Calculated properties

According to LDA, cubic Au (space group Fm-3m) has a cell volume (4 atoms) of 66.59 Å³ and a volume per atom of 16.65 Å³.
According to r2SCAN, rhombohedral Ba2O8P2Sr (space group R-3m) has a conventional cell volume (hexagonal axes) of 553.4 Å³ and a number of formula units Z of 3.